r²SCAN+rVV10 gives monoclinic Cs6H5Br (space group #12) a unit cell volume of 822.7 Å³ and a number of atoms in the cell of 24.
SevenNet-0 (machine-learned potential) gives SrCoSi (space group P4/nmm) (remark: doubtful: it relaxed to a cell whose proportions differ from the given one's by over 8%) a volume of the conventional unit cell (6 atoms) of 131.3 Å³.
DFT-PBE gives orthorhombic BAlPSb (space group #25) a unit cell volume of 77.33 Å³ and a number of formula units Z of 1.
PET-OMat-S+D3(BJ) (machine-learned potential) predicts that tetragonal KHF2 (potassium bifluoride) (space group #140) has a cell volume of 218.2 Å³ and a number of atoms in the cell of 16.
MACE-MPA-0 (machine-learned potential) predicts that rhombohedral AlCrO3 (space group #161) has a unit-cell volume (hexagonal axes) of 286.0 Å³, a number of formula units Z of 6 and a volume per atom of 9.534 Å³.
DFT-r2SCAN predicts that hexagonal HfRu3AlN3 (space group #187) has a conventional cell volume (Z = 2) of 188.0 Å³ and a volume per atom of 11.75 Å³.
MACE-MPA-0 (machine-learned potential) predicts that orthorhombic Ba4ZnCuH12 (space group #65) has a unit cell volume (36 atoms) of 502.0 Å³.
DFT-r2SCAN gives Y2SnGeO7 (space group Cm) a unit cell volume (Z = 2) of 328.6 Å³.
DFT-PBE predicts that tetragonal In2AlSbAs2 (space group #119) has a unit cell volume of 353.6 Å³ and a number of formula units Z of 2.
DFT-PBEsol gives orthorhombic HfZr4CN4 (space group #44) a conventional cell volume (20 atoms) of 238.1 Å³.
DFT-PBEsol predicts that In3Y4BN8 (space group P3m1) has a unit cell volume (16 atoms) of 250.7 Å³.
DFT (LDA) predicts that half-Heusler lithium zinc nitride has a unit cell volume (12 atoms) of 110.3 Å³.
SevenNet-l3i5 (machine-learned potential) predicts that V2Si (space group I4/mcm) has a volume of the conventional unit cell (12 atoms) of 158.5 Å³ and a volume per atom of 13.21 Å³.
DFT-r2SCAN predicts that Ce3Cm5N8 (space group R-3m) has a cell volume (hexagonal axes) of 773.3 Å³, a number of atoms in the cell of 48 and a volume per atom of 16.11 Å³.
optPBE-vdW gives tetragonal NbWRu6Si4 (space group #139) a conventional cell volume of 328.3 Å³, a number of atoms in the cell of 24 and a volume per atom of 13.68 Å³.
DFT-PBEsol gives rhombohedral MgBeMn2Te4 (space group #160) (remark: not the ground state) a conventional cell volume (hexagonal axes) of 692.9 Å³ and a number of formula units Z of 3.
DFT-PBEsol gives CaMnO3 (space group Pm-3m) a volume of the conventional unit cell (Z = 1) of 50.91 Å³.
r²SCAN+D3(BJ)+SOC gives tetragonal HfIrIn5 (space group #123) a unit-cell volume of 149.4 Å³ and a number of formula units Z of 1.
DFT-PBEsol predicts that monoclinic ZrCrO5 (space group #6) has a unit cell volume of 85.24 Å³ and a number of atoms in the cell of 7.
DFT-r2SCAN predicts that AcBiOS2 (space group P4/nmm) has a unit cell volume of 242.0 Å³ and a number of atoms in the cell of 10.
r²SCAN+rVV10 gives orthorhombic Sc5As4Se (space group #71) a conventional cell volume (20 atoms) of 405.6 Å³ and a volume per atom of 20.28 Å³.
DFT-r2SCAN gives MnCuZn6 (space group P4/mmm) a unit cell volume (8 atoms) of 108.1 Å³.
DFT-PBEsol gives Li3NbS4 (space group P-43m) a volume of the conventional unit cell (Z = 1) of 217.2 Å³.
DFT-r2SCAN predicts that orthorhombic Sn2CSi5 (space group #35) has a cell volume V (Z = 2) of 326.0 Å³ and a volume per atom of 20.38 Å³.